When double-layer NiS is calculated with r2SCAN+rVV10, the interlayer normal stiffness is 109.5 GPa/nm, the interfacial shear stiffness is 19.0 GPa/nm and the vertical gap between the layers' outermost atomic centres is 2.807 Å.

We ran r2SCAN+rVV10 on double-layer Pb2Bi2S5 and found that its interlayer normal stiffness is 33.1 GPa/nm, its interfacial shear stiffness is 16.0 GPa/nm and its vertical gap between the layers' outermost atomic centres is 2.742 Å.